copper(111)–hafnium oxide (210) (polar orthorhombic hafnia type) interface / r²SCAN+rVV10 (remark: this method failed a lab check: a work of adhesion's change between two substrates) / ideal work of separation (W_sep) 1.12 J m-2 / work of adhesion Wad (at most 2γ_metal) 1.12 J m-2 / wetting angle θ 113 degrees
I4/mcm Hf2Ge(101) covered by Pm-3n Nb3Au(100) / r²SCAN+rVV10 / separation work 4.05 J m-2 / shortest interatomic distance across the interface 2.60 Å / work function difference (film minus the substrate) 0.34 eV
thallium(0001)–fluorite-type calcium fluoride (110) interface / r²SCAN+rVV10 (remark: this method failed a lab check: a work of adhesion's change between two substrates) / ideal work of separation (W_sep) 0.39 J m-2 / work of adhesion Wad (at most 2γ_metal) 0.39 J m-2 / wetting angle θ 99 degrees
P2_1/m zirconium trisulfide (001) covered by Fm-3m potassium fluoride (100) / r²SCAN+rVV10 / separation work 0.228 J m-2 / shortest interatomic distance across the interface 3.37 Å / interface dipole Δ -0.112 eV
Fd-3m lutetium titanate (100) covered by I4_1/a zirconium germanate (001) / r²SCAN+rVV10 / separation work 1.92 J m-2 / shortest interatomic distance across the interface 2.04 Å / interface dipole Δ -0.0308 eV
C2/c lutetium niobate (010) covered by C2/c tantalum pentoxide (111) / r²SCAN+rVV10 / separation work 0.99 J m-2 / shortest interatomic distance across the interface 2.09 Å / interface dipole Δ 0.65 eV
Pm-3m Sr3BiN(110) on Fm-3m ZrO2(110) / r²SCAN+rVV10 / separation work 0.94 J m-2 / shortest interatomic distance across the interface 2.45 Å / interface dipole Δ -0.48 eV
Pna2_1 magnesium germanium nitride (010) covered by I4/mcm dihafnium silicide (101), lattice match 2 / r²SCAN+rVV10 (remark: this method failed a lab check: work of separation) / separation work 2.76 J m-2
R-3 scandium chloride (0001) covered by R-3m LaCuO2(01-12) / r²SCAN+rVV10 / separation work 0.31 J m-2 / shortest interatomic distance across the interface 3.36 Å / interface dipole Δ -0.28 eV
P6_3mc magnesium telluride (10-10) covered by P6_3/mmc trititanium aluminide (10-10) / r²SCAN+rVV10 (remark: this method failed a lab check: work of separation) / separation work 1.46 J m-2
Cmcm ZrGe2(010) on P-3m1 Nd2O3(0001) / r²SCAN+rVV10 (remark: this method failed a lab check: work of separation) / separation work 1.50 J m-2
I-42d cadmium tin phosphide (110) covered by F-43m copper(I) iodide (110) / r²SCAN+rVV10 / separation work 1.02 J m-2 / shortest interatomic distance across the interface 2.18 Å / interface dipole Δ -0.116 eV
F-43m gallium antimonide (110) covered by Aea2 Si2CN4(100) / r²SCAN+rVV10 / separation work 0.766 J m-2 / shortest interatomic distance across the interface 1.95 Å / interface dipole Δ 0.965 eV
P21 Te2O5(100) on R-3m CaGa2As2(10-14) / r²SCAN+rVV10 / separation work 1.84 J m-2 / shortest interatomic distance across the interface 1.80 Å / interface dipole Δ 2.94 eV
R-3m KErTe2(10-14) covered by R-3m strontium orthovanadate (01-12) / r²SCAN+rVV10 / separation work 0.65 J m-2 / shortest interatomic distance across the interface 2.17 Å / interface dipole Δ -1.09 eV
P-4m2 AlGaAs2(001) [zincblende (100)] covered by R-3m LaCuO2(01-12) / r²SCAN+rVV10 / separation work 0.73 J m-2 / shortest interatomic distance across the interface 1.88 Å / interface dipole Δ -1.30 eV
Fd-3m zinc gallate (110) covered by Cmc2_1 barium magnesium fluoride (010) / r²SCAN+rVV10 / separation work 0.806 J m-2 / shortest interatomic distance across the interface 2.08 Å / interface dipole Δ -1.04 eV
Au(111) on WSi2(110) (molybdenum disilicide structure) / r²SCAN+rVV10 / ideal work of separation (W_sep) 2.58 J m-2 / work of adhesion Wad (at most 2γ_metal) 2.45 J m-2 / wetting angle θ 0 degrees / interfacial distance 2.27 Å
P-3m1 SnSe2(0001) on Pnnm InS(010) / r²SCAN+rVV10 / separation work 0.233 J m-2 / shortest interatomic distance across the interface 3.42 Å / interface dipole Δ -0.0315 eV
I-42d copper indium sulfide (103) covered by P-3m1 Cs2PtC2(10-10) / r²SCAN+rVV10 / separation work 0.548 J m-2 / shortest interatomic distance across the interface 3.43 Å / interface dipole Δ -3.94 eV
F-43m cadmium telluride (110) covered by P6_3/mmc zinc(0001) / r²SCAN+rVV10 (remark: this method failed a lab check: work of separation) / separation work 0.360 J m-2
C2/c bismuth vanadate (010) covered by Pnma dinickel germanide (100) / r²SCAN+rVV10 (remark: this method failed a lab check: work of separation) / separation work 1.10 J m-2
Fm-3m lanthanum phosphide (100) covered by P6_3/mmc magnesium(0001) / r²SCAN+rVV10 (remark: this method failed a lab check: work of separation) / separation work 0.915 J m-2
bilayer PdI2O6 / r²SCAN+rVV10 / interfacial work of separation 0.784 J m-2 / interlayer shear stiffness 76.5 GPa/nm / gap between the layers' outermost nuclei 1.046 Å